DFT results

| Compound | Symmetry | System | Functional | Remark | Result |
|---|---|---|---|---|---|
| Mn$_{2}$Fe$_{3}$ | No. 15 | - | DFT-r2SCAN | - | states at the Fermi level 0.56 per eV per atom |
| Lu$_{2}$AuO$_{2}$ | No. 139 | - | DFT-r2SCAN | - | density 11.61 g/cm³; mean distance to the nearest neighbour 2.388 Å; lattice constant a 3.783 Å; lattice constant c 11.57 Å; mean distance from the Lu site to its 4 nearest neighbours 2.177 Å |
| Ta3In | P4/mmm | - | HISS+SOC | - | lowest optical phonon at the zone centre (negative if imaginary) 118.0 cm⁻¹ |
| CsFe$_{2}$PdCl$_{8}$ | No. 12 | - | r2SCAN+U+rVV10 | - | net moment 0.0 μB per atom |
| Ca$_{2}$AlSbO$_{6}$ | No. 14 | holes in the valence band | r2SCAN+SOC | - | highest power factor over relaxation time (300 K) 17 ×10¹⁰ W/(m K² s); highest power factor over relaxation time (600 K) 33 ×10¹⁰ W/(m K² s); highest power factor over relaxation time (900 K) 37 ×10¹⁰ W/(m K² s) |
| YAgSe$_{2}$ | No. 113 | - | r2SCAN+SOC | - | undoped conductivity over relaxation time (a, 900 K) 0.00071 ×10¹⁸ per Ω m s; undoped conductivity over relaxation time (c, 900 K) 0.0010 ×10¹⁸ per Ω m s |
| Gd$_{3}$Au$_{3}$Sb$_{4}$ | No. 220 | - | r2SCAN+rVV10 | - | shear modulus 45.2 GPa; Young's modulus 116 GPa; Poisson ratio 0.28; density 10.6 g/cm³; hydrostatic bulk modulus 89.0 GPa; universal anisotropy index 0.02 |
| a-La$_{0.5}$Al$_{0.4}$Hf$_{0.1}$O$_{0.926}$N$_{0.416}$ | - | - | r2SCAN+rVV10 | a learned potential made the glass | density 5.662 g/cm³; Young's modulus 96.6 GPa; mean coordination of the cations 5.36; mean bond length 2.263 Å; formation energy -2.85 eV/atom |
| CaPdPb | No. 189 | - | DFT-r2SCAN | - | root mean square Fermi speed 0.51 ×10⁶ m/s; coupling weighted logarithmic mean phonon energy 8.7 meV; coupling weighted root mean square phonon energy 12 meV; lambda times mean square phonon energy 66 meV²; phonon energy below which half of lambda lies 8.8 meV; highest phonon energy 25 meV |
| Nb4AlSb2 | I4/mcm | - | DFT-r2SCAN | metallic, and in good metals electrons carry most of the heat | bulk over shear modulus 1.60; longitudinal sound speed 5.47 km/s; transverse sound speed 3.19 km/s; mean sound speed 3.54 km/s; Debye temperature 391 K; minimum lattice thermal conductivity 0.91 W/(m K) |
| Rb2AgHg | P21/m | - | DFT-r2SCAN | - | electrons per atom (filled shells, Rb 4p) 6.0; band centre from the Fermi level (filled shells, Rb 4p) -13.00 eV; electrons per atom (filled shells, Ag 4d) 9.9; band centre from the Fermi level (filled shells, Ag 4d) -4.55 eV; electrons per atom (filled shells, Hg 5d) 10; band centre from the Fermi level (filled shells, Hg 5d) -7.71 eV |
| DySI | No. 59 | - | r2SCAN+rVV10 | 4f levels left out | calculated least direct gap slope with log volume 2.62 eV; hydrostatic bulk modulus 15.3 GPa |
| SnGe7Si4 | Pm | neutral Si-on-Ge antisite (site 1 of 7), 24-atom cell, from the pure elements | optB86b-vdW | doubtful: it includes the strain energy of another functional's geometry | defect formation energy 0.0 eV |
| Ti4MoWNi2 | P4/mmm | - | PBEsol+DMFT | - | largest lasting moment of a d shell in the paramagnet 0.104 μB; largest instantaneous moment of a d shell 1.740 μB; mass enhancement of the quasiparticles 1.163 |
| BaIn$_{2}$O$_{4}$ | No. 11 | antisite indium on the barium sublattice | DD-RSH-CAM | further charges may be stable | transition level above valence band (+1/-1) 3.53 eV; transition level below conduction band (+1/-1) 1.50 eV |
| La2Co2Cl | P-6m2 | - | DFT-r2SCAN | - | site moments (La) -0.11 μB |